Computed values

intermetallic LaCoIr2Ga4 in R-3m by r2SCAN meta-GGA => nearest neighbours (Co–Ga) 2.48 Å, nearest neighbours (Ir–Ga) 2.55 Å, nearest neighbours (La–Ga) 3.12 Å
NaCrVO5 in C2/c by r2SCAN+U => nearest neighbours (V–O) 1.71 Å, nearest neighbours (Cr–O) 1.80 Å, nearest neighbours (Na–O) 2.38 Å
La3MgN in Pm-3m by r2SCAN+rVV10 => nearest neighbours (La–N) 2.58 Å, nearest neighbours (La–Mg) 3.65 Å
copper manganese fluoride (Cu2MnF8) in Fmm2 by r2SCAN+U => nearest neighbours (Mn–F) 1.77 Å, nearest neighbours (Cu–F) 1.83 Å
FeSeO4·H2O in C2/c by r2SCAN+U => nearest neighbours (H–O) 0.98 Å, nearest neighbours (Se–O) 1.64 Å, nearest neighbours (Fe–O) 2.07 Å
CuSi in Pnma by r2SCAN meta-GGA => nearest neighbours (Si–Si) 2.38 Å, nearest neighbours (Cu–Si) 2.40 Å
Tc2O2F3 in C2/c by r2SCAN meta-GGA => nearest neighbours (Tc–O) 1.94 Å, nearest neighbours (Tc–F) 2.03 Å
intermetallic Y5IrPd4 in P4/mmm by r2SCAN meta-GGA => nearest neighbours (Y–Ir) 2.97 Å, nearest neighbours (Y–Pd) 3.01 Å